Ni₂LaCaSi₄ (space group Amm2) by SevenNet-l3i5 (machine-learned potential) -> lowest ω_opt(Γ) (< 0 if imaginary) 77.86 cm-1
L12 Pd₃Fe by DFT (PBEsol) -> lowest ω_opt(Γ) (< 0 if imaginary) 136.0 cm-1
SnY₂CaO₆ (space group R3) by r2SCAN meta-GGA -> lowest ω_opt(Γ) (< 0 if imaginary) 151.2 cm-1, relative permittivity εr (electronic contribution, averaged over directions) 3.758, directionally averaged long-wavelength refractive index 1.938, birefringence (ne − no) -0.051
Cu₃Ni (space group Pmmm) by HSE06 hybrid DFT -> lowest ω_opt(Γ) (< 0 if imaginary) 129.0 cm-1